First-principles data

- Nb6InSi (F4132): PBEsol with the coupling to phonons Sommerfeld coefficient γ 71.05 mJ/(mol K²)
- Sc4Se3S (#65): PBEsol with the coupling to phonons Sommerfeld coefficient γ 13.92 mJ/(mol K²)